Computed values

| Compound | Space group | Case | Theory | Result |
|---|---|---|---|---|
| Pm-3m ScPd3(100) on Ima2 Ba2In2O5(100) | - | - | r²SCAN+rVV10 | shortest distance across 1.87 Å; interface dipole 0.394 eV |
| Cd2(SO4)(OH)2 | C2/c | F on O's site, site 8f at 0.18 0.13 0.8 | DD-RSH-CAM | transition level above valence band (+1/-1) 5.56 eV; transition level below conduction band (+1/-1) 1.36 eV |
| AgRuTi4 | P4/mmm, #123 | - | r²SCAN | density of states within about 0.2 eV of the Fermi level 0.522 states/eV per atom; Drude plasma energy (mean over directions) 3.430 eV; Drude plasma energy (in the basal plane) 3.848 eV; Drude plasma energy (along c) 2.383 eV; resistivity times mean free path, ρλ (mean over directions) 17.58 10⁻¹⁶ Ω m²; resistivity times mean free path, ρλ (in the basal plane) 13.91 10⁻¹⁶ Ω m² |
| Ir2LiSc4 | R-3m, #166 | - | LDA | formation energy -0.69 eV/atom |
| CdMg6Rh4Si4Zn | Cm, #8 | - | SevenNet-l3i5 (machine-learned potential) | bulk modulus 88 GPa |
| perovskite YGaO3 | Pnma | - | r²SCAN | energy above hull 31 meV/atom; cohesive energy 6.10 eV/atom; density 6.25 g/cm³ |
| NbS | I41md | - | r²SCAN | nearest neighbours (Nb–S) 2.51 Å |
| HfWSi2C4 | P3m1 | P3m1 order with 40% unlike pairs | MS-PBEl | density of states within about 0.4 eV of the Fermi level 0.327 states/eV per atom; energy relative to the P3m1 order with 20% unlike pairs 84.22 meV/atom |